Simulation summary

compound	symmetry	functional	remark	net moment [μB/formula unit]
tetragonal CrFePt2	I4/mmm, #139	r²SCAN	-	0.30
tetragonal NaRh2ZnSb	I4/mmm, #139	r2SCAN+rVV10	-	0.00
tetragonal FeCo2Sb	I4/mmm, #139	GGA-PBEsol	another spin order may be lower	4.59
cubic Hf6PtCd	F4132, #210	r²SCAN	-	0.00